Calculated properties

Ti2W3C2N3 in P3m1, #156
functional: HSE
magnetic moment: 0.15 μ_B/atom

SrCaMgTeO6 in Cm, #8
functional: LDA
remark: doubtful: it includes the strain energy of another functional's geometry
enthalpy of mixing ΔH_mix from the C2/m end members Sr2MgTeO6 and Ca2MgTeO6: 9.148 meV atom⁻¹

AgBF4 in Cmcm, #63
functional: HSE
theoretical smallest direct band-gap energy E_g,dir: 5.43 eV
theoretical band gap including spin-orbit coupling: 5.18 eV
theoretical lowest direct energy gap with spin–orbit effects: 5.28 eV

Tl2WF6 in P2_1/c, #14
functional: r2SCAN+U
absolute difference between majority- and minority-spin VBM energies: 2.09 eV
opposite-spin conduction band edge above the CBM: 0.72 eV

Ni3IrGe2 in Pmc21
functional: r²SCAN
ħω_p (intraband, unscreened): 2.67 eV
minimum Drude plasma frequency over polarization directions: 1.90 eV
lowest bulk plasmon energy: 21.78 eV
opaque-surface solar absorptance α_sol: 44 %
visible light transmittance of a 10 nm film: 24 %
width of the hyperbolic region: 0.00 eV

α-AlAsO4(01-12)/rhombohedral Al2O3(01-12) heterojunction
functional: r2SCAN+rVV10 with HSE06 band edges
hole barrier from the film into the substrate: -0.48 eV
electron barrier from the substrate into the film: -2.45 eV

Hf2TiNi2Pd2As4 in Pm, #6
functional: r2SCAN with spin–orbit coupling
remark: The undoped crystal's own electrons and holes change the coefficient by 10 μV/K or more up to 10²⁰ per cm³ at 300 K, up to 10²¹ at 600 K and up to 10²¹ at 900 K, and the second set's often at heavier doping and lower temperature too. Those values, of which some even have their sign reversed, hang on the overlap, and on giving electrons and holes the same relaxation time. r2SCAN can close a real gap. HSE06 gives these bands no gap
intrinsic thermopower along the most conductive direction at 300 K: 3 μV/K
intrinsic thermopower along the most conductive direction at 600 K: 25 μV/K
intrinsic thermopower along the most conductive direction at 900 K: 34 μV/K
S (undoped, second-best conducting axis, 300 K): -10 μV/K
S (undoped, second-best conducting axis, 600 K): -34 μV/K
S (undoped, second-best conducting axis, 900 K): -41 μV/K

NiAs-type PtSn in P63/mmc, at 600 K
functional: r²SCAN
median phonon mean free path for heat conduction: 17 nm
median group velocity of heat-carrying phonons: 1.7 km s⁻¹
median heat-carrier lifetime: 7.0 ps